Simulation summary

## Nb5Ru [P4/mmm]
HSEsol results
unit cell volume: 99.92 Å³
number of formula units Z: 1